First-principles data

hybrid DFT (HSE06) gives CdZr(PO4)2 (C2/m) a magnetic moment of 0.00 μB per formula unit.